Calculated properties

According to r2SCAN meta-GGA, BaCaAg2In2 in P-3m1 has a magnitude of CQ(Ca) of 1.34 MHz, a highest Ca NQR frequency of 0.287 MHz, an electric field gradient Vzz at Ag of 6.08 ×10²¹ V/m², an asymmetry parameter of the electric field gradient at Ag of 0.00, an electric field gradient Vzz at In of 13.2 ×10²¹ V/m² and an asymmetry parameter of the electric field gradient at In of 0.00. According to r2SCAN meta-GGA, hexagonal NbZr2B6 in P6/mmm has a magnitude of CQ(Nb) of 45.6 MHz, a highest Nb NQR frequency of 7.60 MHz, an electric field gradient Vzz at B of -0.22 ×10²¹ V/m², an asymmetry parameter of the electric field gradient at B of 0.09, a magnitude of CQ(B) of 0.216 MHz and a highest B NQR frequency of 0.108 MHz. According to r2SCAN+rVV10, LaYGeS in R3m has a magnitude of CQ(S) of 3.14 MHz and a highest S NQR frequency of 1.57 MHz. At the r2SCAN meta-GGA level, orthorhombic GaRuY3 in Fmmm shows a magnitude of CQ(Ga) of 15.1 MHz and a highest Ga NQR frequency of 8.44 MHz. According to r2SCAN+rVV10, monoclinic AlLaBaTe4 in P21/m has a magnitude of CQ(La) of 42.7 MHz, a highest La NQR frequency of 8.33 MHz, an electric field gradient Vzz at Al of -0.34 ×10²¹ V/m², an asymmetry parameter of the electric field gradient at Al of 0.79, a magnitude of CQ(Al) of 1.22 MHz and a highest Al NQR frequency of 0.334 MHz. According to r2SCAN meta-GGA, tetragonal In2Pd9Hf in P4/mmm has a magnitude of CQ(In) of 16.4 MHz and a highest In NQR frequency of 2.73 MHz. According to r2SCAN meta-GGA, orthorhombic TiLiKO3 in Cmcm has a magnitude of CQ(Li) of 0.039 MHz, a highest Li NQR frequency of 0.021 MHz, an electric field gradient Vzz at Ti of 1.91 ×10²¹ V/m², an asymmetry parameter of the electric field gradient at Ti of 0.43, a magnitude of CQ(Ti) of 11.4 MHz and a highest Ti NQR frequency of 2.40 MHz. At the r2SCAN meta-GGA level, hexagonal Ba3RuC3N3 in P63/m shows a magnitude of CQ(N) of 2.00 MHz and a highest N NQR frequency of 1.59 MHz. According to r2SCAN+rVV10, monoclinic Au2BaGeTe2Se2 in C2 has a magnitude of CQ(Ge) of 4.59 MHz, a highest Ge NQR frequency of 0.708 MHz, an electric field gradient Vzz at Te of -45.7 ×10²¹ V/m², an asymmetry parameter of the electric field gradient at Te of 0.89, an electric field gradient Vzz at Se of -27.9 ×10²¹ V/m² and an asymmetry parameter of the electric field gradient at Se of 0.94. According to r2SCAN meta-GGA, monoclinic ZnPd3B in Cc has a magnitude of CQ(B) of 0.620 MHz and a highest B NQR frequency of 0.315 MHz. According to r2SCAN meta-GGA, ZrMo2O8 in C2/c has a magnitude of CQ(Mo) of 7.87 MHz and a highest Mo NQR frequency of 2.18 MHz. According to r2SCAN meta-GGA, hexagonal GaZnSm in P63/mmc has a magnitude of CQ(Ga) of 14.9 MHz and a highest Ga NQR frequency of 7.47 MHz. According to r2SCAN meta-GGA, monoclinic SnAlGa in P21/m has a magnitude of CQ(Al) of 0.818 MHz, a highest Al NQR frequency of 0.245 MHz, an electric field gradient Vzz at Sn of 7.11 ×10²¹ V/m² and an asymmetry parameter of the electric field gradient at Sn of 0.21. According to r2SCAN+U, K11LiMn4O16 in I-42m has a magnitude of CQ(Mn) of 3.27 MHz and a highest Mn NQR frequency of 0.886 MHz. At the r2SCAN meta-GGA level, monoclinic Ca2SrTeO6 in P21/c shows a magnitude of CQ(Ca) of 3.16 MHz, a highest Ca NQR frequency of 0.623 MHz, an electric field gradient Vzz at Te of -2.29 ×10²¹ V/m² and an asymmetry parameter of the electric field gradient at Te of 0.81. At the r2SCAN meta-GGA level, trigonal OsAlBiO6 in P312 shows a magnitude of CQ(Al) of 0.711 MHz, a highest Al NQR frequency of 0.195 MHz, an electric field gradient Vzz at O of 6.24 ×10²¹ V/m², an asymmetry parameter of the electric field gradient at O of 0.74, a magnitude of CQ(O) of 3.86 MHz and a highest O NQR frequency of 1.07 MHz.